First-principles data

1. ordered Mg₀.₅Zn₀.₅Te (P-4m2): HSE06 hybrid DFT formation energy per atom -0.8 eV atom⁻¹
2. manganese chromium silicide (Mn₃Cr₈Si₅) (Pm-3m): DFT-LDA (remark: doubtful: it includes the strain energy of another functional's geometry) formation energy per atom -0.1 eV atom⁻¹